DFT results

We ran DFT-r2SCAN on orthorhombic CaPtZn₂ intermetallic (Cmcm, No. 63) and found that its unit-cell volume is 301.8 Å³, its number of atoms in the cell is 16 and its volume per atom is 18.86 Å³.

We ran PET-MAD-S 1.6 (machine-learned potential) on orthorhombic NaAlPoTe (Ima2, No. 46) and found that its cell volume is 490.8 Å³ and its number of formula units Z is 4.

When NiCu2Al3 (P-3m1) is calculated with PET-OMat-S (machine-learned potential), the volume of the unit cell is 76.38 Å³ and the number of formula units Z is 1.

We ran DFT-r2SCAN on NaLi3C2O6 (P-3m1) and found that its cell volume V (12 atoms) is 127.9 Å³ and its volume per atom is 10.66 Å³.

When YAu2In (I4/mmm) is calculated with HISS, the cell volume V is 167.4 Å³ and the number of formula units Z is 2.

We ran PET-OMat-S (machine-learned potential) on orthorhombic strontium cadmium tungsten oxide Sr₂CdWO₆ (Imm2, No. 44) and found that its unit-cell volume is 292.5 Å³ and its number of atoms in the cell is 20.

When monoclinic SnGeN₂ (P2₁/c, No. 14) is calculated with SevenNet-0 (machine-learned potential), the volume of the unit cell (16 atoms) is 267.8 Å³.

We ran DFT-r2SCAN on rhombohedral Y₂Co₅Ga₂ intermetallic (R3̄m, No. 166) and found that its volume of the conventional unit cell (hexagonal axes) is 811.6 Å³, its number of formula units Z is 6 and its volume per atom is 15.03 Å³.

When KAu2AsO4 (I-42m) is calculated with DFT-PBEsol, the unit-cell volume is 239.2 Å³ and the number of atoms in the cell is 16.

We ran DFT-r2SCAN on monoclinic Na₄Cd₂S₂TeSe (Cm, No. 8) and found that its volume of the conventional unit cell is 501.5 Å³ and its number of atoms in the cell is 20.

We ran DFT-r2SCAN on tetragonal calcium silver vanadium oxide CaAg₂V₄O₁₂ (P4/nbm, No. 125) and found that its conventional cell volume is 531.2 Å³ and its number of atoms in the cell is 38.

When trigonal zinc indium aluminum nitride Zn₃InAlN₄ (P3m1, No. 156) is calculated with DFT-r2SCAN, the conventional cell volume is 104.1 Å³, the number of atoms in the cell is 9 and the volume per atom is 11.57 Å³.